First-principles data

Q: What does HSE06 give for orthorhombic BaCaSn in #62?
A: The volume of the unit cell (12 atoms) is 460.0 Å³.

Q: What does r2SCAN+rVV10 give for CdSnSbP in I212121?
A: The conventional cell volume (16 atoms) is 472.0 Å³.

Task: estimate the rigid-ion Morse (force field) result for hexagonal MgNiO2 in #187.
Answer: cell volume V (Z = 1) 44.50 Å³ and volume per atom 11.12 Å³

Task: estimate the r²SCAN result for hexagonal GdZn3N3 in #194.
Answer: volume of the conventional unit cell (Z = 2) 175.3 Å³ and volume per atom 12.52 Å³

Q: What does HSE06+D3(BJ) give for TeS2 in P212121?
A: The cell volume (Z = 4) is 305.1 Å³.

Q: What does HSE06 give for orthorhombic Ca3AlAs3 in #62?
A: The conventional cell volume (Z = 4) is 691.0 Å³.

Q: What does r2SCAN+rVV10 give for cubic Cd2SeS in #198?
A: The cell volume V (16 atoms) is 386.4 Å³.

Q: What does r2SCAN+rVV10 give for triclinic Li2CaIrCl8 in #2?
A: The unit cell volume is 275.5 Å³ and the number of formula units Z is 1.

Q: What does vdW-DF-cx give for Sc2InYN4 in R3m?
A: The unit cell volume (hexagonal axes, 24 atoms) is 296.9 Å³.

Task: estimate the r²SCAN result for hexagonal ScNi2Al3 in #191.
Answer: conventional cell volume (Z = 3) 265.9 Å³

Task: estimate the PBEsol result for hexagonal CsMgI3 in #194.
Answer: unit-cell volume (Z = 2) 397.6 Å³

Q: What does r²SCAN give for orthorhombic Li5Te2Br in #44?
A: The unit-cell volume is 391.5 Å³ and the number of formula units Z is 2.

Task: estimate the r2SCAN+rVV10 result for hexagonal SnTe in #194.
Answer: volume of the conventional unit cell (12 atoms) 383.9 Å³

Task: estimate the r²SCAN result for CaZnAg4 in F-43m.
Answer: cell volume (24 atoms) 476.0 Å³ and volume per atom 19.84 Å³

Task: estimate the PBEsol result for tetragonal PbZrN2 in #122.
Answer: cell volume V 292.1 Å³ and number of formula units Z 4

Q: What does PBE give for fluorite-type NiSi2?
A: The unit-cell volume (12 atoms) is 161.2 Å³.